| Formula | Symmetry | System | Theory | Remark | Result |
|---|---|---|---|---|---|
| YOF | Fddd | electrons | HSE06+SOC | - | absolute Seebeck coefficient S(T = 300 K) at doping level N = 1e+18 cm⁻³ -415 μV/K; absolute Seebeck coefficient S(T = 300 K) at doping level N = 1e+19 cm⁻³ -224 μV/K; absolute Seebeck coefficient S(T = 300 K) at doping level N = 1e+20 cm⁻³ -75 μV/K |
| RuB2 | Pmmn | holes | HSE06+SOC | - | absolute Seebeck coefficient S(T = 300 K) at doping level N = 1e+18 cm⁻³ 1 μV/K; absolute Seebeck coefficient S(T = 300 K) at doping level N = 1e+19 cm⁻³ 1 μV/K; absolute Seebeck coefficient S(T = 300 K) at doping level N = 1e+20 cm⁻³ 1 μV/K; absolute Seebeck coefficient S(T = 300 K) at doping level N = 1e+21 cm⁻³ 1 μV/K |
| Ca4Nb2O9 | P21/c | CB electrons | HSE06+SOC | - | absolute Seebeck coefficient S(T = 300 K) at doping level N = 1e+18 cm⁻³ -549 μV/K; absolute Seebeck coefficient S(T = 300 K) at doping level N = 1e+19 cm⁻³ -355 μV/K; absolute Seebeck coefficient S(T = 300 K) at doping level N = 1e+20 cm⁻³ -190 μV/K; absolute Seebeck coefficient S(T = 300 K) at doping level N = 1e+21 cm⁻³ -84 μV/K |
| ordered Mg0.5Zn0.5Se | P3m1 | valence-band holes | r2SCAN+SOC | - | absolute Seebeck coefficient S(T = 300 K) at doping level N = 1e+18 cm⁻³ 515 μV/K; absolute Seebeck coefficient S(T = 300 K) at doping level N = 1e+19 cm⁻³ 323 μV/K; absolute Seebeck coefficient S(T = 300 K) at doping level N = 1e+20 cm⁻³ 163 μV/K; absolute Seebeck coefficient S(T = 300 K) at doping level N = 1e+21 cm⁻³ 49 μV/K |
| SrTiTeO6 | P312 | CB electrons | r2SCAN+SOC | - | absolute Seebeck coefficient S(T = 300 K) at doping level N = 1e+18 cm⁻³ -507 μV/K; absolute Seebeck coefficient S(T = 300 K) at doping level N = 1e+19 cm⁻³ -312 μV/K; absolute Seebeck coefficient S(T = 300 K) at doping level N = 1e+20 cm⁻³ -139 μV/K; absolute Seebeck coefficient S(T = 300 K) at doping level N = 1e+21 cm⁻³ -39 μV/K |
| Cd3ZnTe4 | I-42m | electrons | r2SCAN+SOC | - | absolute Seebeck coefficient S(T = 300 K) at doping level N = 1e+18 cm⁻³ -200 μV/K; absolute Seebeck coefficient S(T = 300 K) at doping level N = 1e+19 cm⁻³ -65 μV/K |
| InVO4-V | - | valence-band holes | HSE06+SOC | - | absolute Seebeck coefficient S(T = 300 K) at doping level N = 1e+18 cm⁻³ 610 μV/K; absolute Seebeck coefficient S(T = 300 K) at doping level N = 1e+19 cm⁻³ 414 μV/K; absolute Seebeck coefficient S(T = 300 K) at doping level N = 1e+20 cm⁻³ 233 μV/K; absolute Seebeck coefficient S(T = 300 K) at doping level N = 1e+21 cm⁻³ 96 μV/K |
| Mg4TeSe3 | R3m | electrons | r2SCAN+SOC | - | absolute Seebeck coefficient S(T = 300 K) at doping level N = 1e+18 cm⁻³ -300 μV/K; absolute Seebeck coefficient S(T = 300 K) at doping level N = 1e+19 cm⁻³ -125 μV/K; absolute Seebeck coefficient S(T = 300 K) at doping level N = 1e+20 cm⁻³ -32 μV/K |
| CaAs2O6 | P-31m | holes | r2SCAN+SOC | The holes are so heavy that they may hop rather than move in bands, which the calculation assumes | absolute Seebeck coefficient S(T = 300 K) at doping level N = 1e+18 cm⁻³ 820 μV/K; absolute Seebeck coefficient S(T = 300 K) at doping level N = 1e+19 cm⁻³ 621 μV/K; absolute Seebeck coefficient S(T = 300 K) at doping level N = 1e+20 cm⁻³ 423 μV/K; absolute Seebeck coefficient S(T = 300 K) at doping level N = 1e+21 cm⁻³ 226 μV/K |
| BaIn2P2 | P21/m | holes | HSE06+SOC | - | absolute Seebeck coefficient S(T = 300 K) at doping level N = 1e+18 cm⁻³ 470 μV/K; absolute Seebeck coefficient S(T = 300 K) at doping level N = 1e+19 cm⁻³ 274 μV/K; absolute Seebeck coefficient S(T = 300 K) at doping level N = 1e+20 cm⁻³ 104 μV/K |
| Bi2Ge3Te6 | R-3m | electrons | HSE06+SOC | - | absolute Seebeck coefficient S(T = 300 K) at doping level N = 1e+18 cm⁻³ -341 μV/K; absolute Seebeck coefficient S(T = 300 K) at doping level N = 1e+19 cm⁻³ -204 μV/K; absolute Seebeck coefficient S(T = 300 K) at doping level N = 1e+20 cm⁻³ -41 μV/K |
| SrNb2O4 | Pbcm | valence-band holes | HSE06+SOC | - | absolute Seebeck coefficient S(T = 300 K) at doping level N = 1e+18 cm⁻³ 436 μV/K; absolute Seebeck coefficient S(T = 300 K) at doping level N = 1e+19 cm⁻³ 243 μV/K; absolute Seebeck coefficient S(T = 300 K) at doping level N = 1e+20 cm⁻³ 88 μV/K; absolute Seebeck coefficient S(T = 300 K) at doping level N = 1e+21 cm⁻³ 23 μV/K |
| In4P6N12S | Cm | CB electrons | HSE06+SOC | - | absolute Seebeck coefficient S(T = 300 K) at doping level N = 1e+18 cm⁻³ -557 μV/K; absolute Seebeck coefficient S(T = 300 K) at doping level N = 1e+19 cm⁻³ -362 μV/K; absolute Seebeck coefficient S(T = 300 K) at doping level N = 1e+20 cm⁻³ -190 μV/K; absolute Seebeck coefficient S(T = 300 K) at doping level N = 1e+21 cm⁻³ -84 μV/K |
| beta-K2SO4-type Ba2SiO4 | - | valence-band holes | HSE06+SOC | - | absolute Seebeck coefficient S(T = 300 K) at doping level N = 1e+18 cm⁻³ 758 μV/K; absolute Seebeck coefficient S(T = 300 K) at doping level N = 1e+19 cm⁻³ 559 μV/K; absolute Seebeck coefficient S(T = 300 K) at doping level N = 1e+20 cm⁻³ 361 μV/K; absolute Seebeck coefficient S(T = 300 K) at doping level N = 1e+21 cm⁻³ 161 μV/K |
| BaAl2Si2O8 | P-3 | CB electrons | r2SCAN+SOC | - | absolute Seebeck coefficient S(T = 300 K) at doping level N = 1e+18 cm⁻³ -403 μV/K; absolute Seebeck coefficient S(T = 300 K) at doping level N = 1e+19 cm⁻³ -213 μV/K; absolute Seebeck coefficient S(T = 300 K) at doping level N = 1e+20 cm⁻³ -68 μV/K |
| stannite Cu2CdSiTe4 | I-42m | electrons | HSE06+SOC | - | absolute Seebeck coefficient S(T = 300 K) at doping level N = 1e+18 cm⁻³ -389 μV/K; absolute Seebeck coefficient S(T = 300 K) at doping level N = 1e+19 cm⁻³ -201 μV/K; absolute Seebeck coefficient S(T = 300 K) at doping level N = 1e+20 cm⁻³ -66 μV/K |
| AgPS3 | C2/m | valence-band holes | r2SCAN+SOC | - | absolute Seebeck coefficient S(T = 300 K) at doping level N = 1e+18 cm⁻³ 694 μV/K; absolute Seebeck coefficient S(T = 300 K) at doping level N = 1e+19 cm⁻³ 496 μV/K; absolute Seebeck coefficient S(T = 300 K) at doping level N = 1e+20 cm⁻³ 298 μV/K; absolute Seebeck coefficient S(T = 300 K) at doping level N = 1e+21 cm⁻³ 110 μV/K |
| ordered CuIn0.5Al0.5Se2 | I-42m | CB electrons | HSE06+SOC | - | absolute Seebeck coefficient S(T = 300 K) at doping level N = 1e+18 cm⁻³ -242 μV/K; absolute Seebeck coefficient S(T = 300 K) at doping level N = 1e+19 cm⁻³ -88 μV/K; absolute Seebeck coefficient S(T = 300 K) at doping level N = 1e+20 cm⁻³ -26 μV/K |
| half-Heusler VCoSn | F-43m | valence-band holes | r2SCAN+SOC | The undoped crystal's own electrons and holes change the coefficient by 10 μV/K or more up to 10¹⁸ per cm³ at 600 K and up to 10¹⁹ at 900 K, and the second set's often at heavier doping and lower temperature too. Those values hang on the gap, and on giving electrons and holes the same relaxation time | absolute Seebeck coefficient S(T = 300 K) at doping level N = 1e+18 cm⁻³ 755 μV/K; absolute Seebeck coefficient S(T = 300 K) at doping level N = 1e+19 cm⁻³ 557 μV/K; absolute Seebeck coefficient S(T = 300 K) at doping level N = 1e+20 cm⁻³ 360 μV/K; absolute Seebeck coefficient S(T = 300 K) at doping level N = 1e+21 cm⁻³ 176 μV/K |
| ZnSnO2 | C2/m | holes | HSE06+SOC | - | absolute Seebeck coefficient S(T = 300 K) at doping level N = 1e+18 cm⁻³ 704 μV/K; absolute Seebeck coefficient S(T = 300 K) at doping level N = 1e+19 cm⁻³ 505 μV/K; absolute Seebeck coefficient S(T = 300 K) at doping level N = 1e+20 cm⁻³ 307 μV/K; absolute Seebeck coefficient S(T = 300 K) at doping level N = 1e+21 cm⁻³ 107 μV/K |
| open-framework Si (Si24) | - | CB electrons | r2SCAN+SOC | The undoped crystal's own electrons and holes change the coefficient by 10 μV/K or more up to 10¹⁹ per cm³ at 900 K, and the second set's often at heavier doping and lower temperature too. Those values hang on the gap, and on giving electrons and holes the same relaxation time. r2SCAN usually makes a gap too narrow. HSE06 gives these bands a gap of 1.03 eV | absolute Seebeck coefficient S(T = 300 K) at doping level N = 1e+18 cm⁻³ -525 μV/K; absolute Seebeck coefficient S(T = 300 K) at doping level N = 1e+19 cm⁻³ -327 μV/K; absolute Seebeck coefficient S(T = 300 K) at doping level N = 1e+20 cm⁻³ -136 μV/K; absolute Seebeck coefficient S(T = 300 K) at doping level N = 1e+21 cm⁻³ -35 μV/K |
| PbMgF6 | R-3 | CB electrons | r2SCAN+SOC | - | absolute Seebeck coefficient S(T = 300 K) at doping level N = 1e+18 cm⁻³ -471 μV/K; absolute Seebeck coefficient S(T = 300 K) at doping level N = 1e+19 cm⁻³ -276 μV/K; absolute Seebeck coefficient S(T = 300 K) at doping level N = 1e+20 cm⁻³ -109 μV/K; absolute Seebeck coefficient S(T = 300 K) at doping level N = 1e+21 cm⁻³ -27 μV/K |
| Y3ScO6 | Cmc21 | CB electrons | r2SCAN+SOC | - | absolute Seebeck coefficient S(T = 300 K) at doping level N = 1e+18 cm⁻³ -683 μV/K; absolute Seebeck coefficient S(T = 300 K) at doping level N = 1e+19 cm⁻³ -485 μV/K; absolute Seebeck coefficient S(T = 300 K) at doping level N = 1e+20 cm⁻³ -288 μV/K; absolute Seebeck coefficient S(T = 300 K) at doping level N = 1e+21 cm⁻³ -101 μV/K |
| LuAgSi | P-62m | CB electrons | HSE06+SOC | - | absolute Seebeck coefficient S(T = 300 K) at doping level N = 1e+18 cm⁻³ -17 μV/K; absolute Seebeck coefficient S(T = 300 K) at doping level N = 1e+19 cm⁻³ -17 μV/K; absolute Seebeck coefficient S(T = 300 K) at doping level N = 1e+20 cm⁻³ -18 μV/K; absolute Seebeck coefficient S(T = 300 K) at doping level N = 1e+21 cm⁻³ -8 μV/K |